[HSE06+D3] tetragonal CdZnGe2P4 [I-4]: unit cell volume = 328.0 Å³, number of formula units Z = 2
[DFT-PBEsol] cubic Ba2ZrPbO6 [Fm-3m]: cell volume V = 606.7 Å³, number of formula units Z = 4, volume per atom = 15.17 Å³
[DFT-r2SCAN] rhombohedral Sr2Ni7 [R-3m]: cell volume V (hexagonal axes) = 808.4 Å³, number of atoms in the cell = 54, volume per atom = 14.97 Å³
[DFT-r2SCAN] In2AlGa3P4Sb2 [Cm]: unit cell volume = 598.4 Å³, number of atoms in the cell = 24
[DFT-r2SCAN] monoclinic SrLa2O4 [Pm]: cell volume V (Z = 2) = 238.7 Å³, volume per atom = 17.05 Å³
[PET-OMat-S (machine-learned potential)] cubic aluminum antimonide (AlSb) [Pa-3]: unit cell volume (Z = 8) = 439.5 Å³
[PBE+D3(BJ)] rhombohedral WSTe [R3m]: cell volume V (hexagonal axes) = 183.1 Å³, number of atoms in the cell = 9, volume per atom = 20.35 Å³
[DFT-r2SCAN] BeF2 [Immm]: unit cell volume = 704.2 Å³, number of atoms in the cell = 36
[r2SCAN+SOC] tetragonal Ti3In [P4/mmm]: unit cell volume = 72.49 Å³, number of formula units Z = 1, volume per atom = 18.12 Å³
[DFT-PBEsol] SO2 [Ama2]: unit cell volume (12 atoms) = 181.9 Å³
[DFT-r2SCAN] triclinic ZnCdGe2As4 [P1]: unit cell volume = 573.0 Å³, number of formula units Z = 3, volume per atom = 23.87 Å³
[DFT-PBEsol] monoclinic Sn3Pb3Si4Ge2 [Cm]: unit cell volume = 685.7 Å³, number of atoms in the cell = 24, volume per atom = 28.57 Å³